First-principles data

* Zn2Cr3O8 (#186): r²SCAN+U conventional cell volume 270.1 Å³, number of formula units Z 2, volume per atom 10.39 Å³
* BeZn3S4 (#215): r²SCAN+D3(BJ) cell volume V (8 atoms) 143.2 Å³
* Ta2W3Nb2 (R-3m): HSEsol+SOC unit cell volume (hexagonal axes) 346.9 Å³, number of atoms in the cell 21
* BiGaN2 (#115): PET-MAD-S 1.6 (machine-learned potential) cell volume 62.52 Å³, number of formula units Z 1
* CdBiSb (#12): r²SCAN+rVV10 volume of the conventional unit cell (12 atoms) 344.0 Å³
* FeNb2Ga2 (#127): PET-OMat-S (machine-learned potential) unit-cell volume (10 atoms) 158.0 Å³
* Fe3Ir (P4/mmm): PET-OMat-S (machine-learned potential) volume of the conventional unit cell (Z = 1) 51.21 Å³
* ZnIn2Se4 (#39): PBEsol unit-cell volume (28 atoms) 738.3 Å³